DFT results

DFT (LDA) gives hexagonal AgSn [P6/mmm] a unit cell volume of 134.8 Å³ and a number of formula units Z of 3.

MACE-MPA-0 (machine-learned potential) gives orthorhombic Ti3TaCo4Al4 [Pmm2] (remark: doubtful: it relaxed to a cell whose proportions differ from the given one's by over 8%) a unit cell volume (Z = 1) of 167.3 Å³.

DFT (r2SCAN) predicts that trigonal Nb10Si7 [P-31m] has a unit cell volume (17 atoms) of 271.7 Å³.

PET-MAD-S 1.6 (machine-learned potential) gives Al5Si [Cmmm] a unit cell volume of 186.6 Å³, a number of formula units Z of 2 and a volume per atom of 15.55 Å³.

Stillinger-Weber (force field) gives triclinic Cd8Zn4SeS7Te4 [P1] a unit cell volume (24 atoms) of 625.8 Å³ and a volume per atom of 26.08 Å³.

mBEEF predicts that monoclinic Rb2LaScS4 [P2/m] has a unit cell volume (8 atoms) of 224.4 Å³.

DFT (r2SCAN) gives Y3Ni7B2 [R-3m] a unit cell volume (hexagonal axes, Z = 3) of 472.7 Å³.

DFT (r2SCAN) predicts that tetragonal TlDyF4 [P4/mmm] has a unit cell volume of 97.32 Å³, a number of formula units Z of 1 and a volume per atom of 16.22 Å³.

MS1 predicts that orthorhombic Al [Cmcm] has a unit cell volume (4 atoms) of 69.80 Å³.

DFT (PBEsol) predicts that Hf3Ge3N8 [R3] has a unit cell volume (hexagonal axes) of 553.5 Å³, a number of formula units Z of 3 and a volume per atom of 13.18 Å³.

DFT (r2SCAN) gives orthorhombic Mn4SiB4 [Immm] a unit cell volume (36 atoms) of 328.0 Å³.

DFT (PBEsol) predicts that orthorhombic Zn4SeSTe2 [Aem2] has a unit cell volume (32 atoms) of 772.0 Å³ and a volume per atom of 24.12 Å³.

PET-OMAD-S (machine-learned potential) gives tetragonal MgBi2 [I4_122] a unit cell volume of 388.8 Å³ and a number of formula units Z of 4.

DFT (PBE) predicts that Bi4P3Cl3 [Cm] has a unit cell volume (Z = 2) of 581.2 Å³.

DFT (LDA) predicts that tetragonal YSiGeNbO8 [I-4m2] has a unit cell volume (24 atoms) of 267.5 Å³.

DFT (r2SCAN) gives tetragonal FrBe4As3 [P4/mmm] a unit cell volume of 154.1 Å³ and a number of formula units Z of 1.